With MACE-MPA-0 (machine-learned potential), we obtain for Ga₂Ba₃Ge₂ in Immm, no. 71 a GH of 18.31 GPa, a Hill-averaged Young's modulus of 46.55 GPa, a Poisson's ratio (Voigt–Reuss–Hill average) of 0.271, a polycrystalline longitudinal elastic wave velocity vl of 3.324 km s⁻¹, a vt (polycrystal) of 1.863 km s⁻¹ and a Debye temperature derived from elastic moduli of 195.8 K.
Calculations on GaMo₄Te₄Se₄ in F4̄3m, no. 216 (-0.75% isotropic strain within the (001) plane) with DFT (PBEsol) yield a theoretical energy gap of 0.00 eV.